DFT results

crystal	symmetry	theory	result
CrCaCsF6	Imma	r2SCAN+U	calculated lowest direct bandgap 3.59 eV
MgScO4B	C2/m	PBE	calculated lowest direct bandgap 3.68 eV
Tl2PdBr5Cl	Cm	HSE06	calculated lowest direct bandgap 1.31 eV
VScCO2	P3m1	HSE06	calculated lowest direct bandgap 0.37 eV
LiSbS2	Cc	HSE06	calculated lowest direct bandgap 1.28 eV; density 3.61 g/cm3; decomposition energy ΔEd (compound minus competing phases) 38 meV per atom
SnSr3KSb	Pmc2_1	HSE06	calculated lowest direct bandgap 0.44 eV
beryllium sulfide	P6_3mc	r2SCAN+rVV10	calculated lowest direct bandgap 5.11 eV
Ba3KS3Cl	R3m	HSE06	calculated lowest direct bandgap 2.84 eV